K2YF6 (P-62m); HSE06; largest sphere-integrated F moment magnitude: 0.21 μ_B